Sr₂CuO₂Cl (space group R-3m), element: Cu by r²SCAN, harmonic -> root-mean-square displacement of Cu along one axis at 298 K by r2SCAN 0.113 Å